Calculated properties

hexagonal Ti2Mn12P7 (P-6, no. 174) by r²SCAN => mean Bader charge (Ti) 1.47 e, mean Bader charge (Mn) 0.53 e, mean Bader charge (P) -1.33 e
monoclinic Zr2Cr4Zn3C3 (C2/c, no. 15) by r²SCAN => field gradient Vzz (Zr) 2.16 ×10²¹ V/m², field gradient's asymmetry (Zr) 0.87, quadrupole coupling size (Zr) 9.19 MHz, highest NQR line (Zr) 2.48 MHz